Calculated properties

At the r²SCAN level, Mg2Ni5Si4 in Fmmm shows a V/N of 13.6 Å3/atom.
At the r²SCAN level, a substitutionally disordered alloy of Cd<sub>0.75</sub>Zn<sub>0.25</sub>GeP<sub>2</sub> in I-42d shows a V/N of 21.8 Å3/atom.